DFT results

Calculations on ZrCs2F6 (space group No. 164) with r²SCAN, on the structure from r²SCAN yield an electronic permittivity in r2SCAN of 2.25.